First-principles data

Crystal  Space group  Theory  Energy above hull (E_hull) [meV atom⁻¹]  Cohesive energy [eV per atom]  Crystal density [g/cm^3]  Formation energy E_f calculated with spin–orbit coupling (SOC) [eV per atom]
Cs10 Po4 S1  I4/m, tetragonal  r²SCAN+rVV10  34  2.51  4.23  -1.083
TlLa2SbO7  Imma  DFT (r2SCAN)  0.0  5.42  7.40  -2.466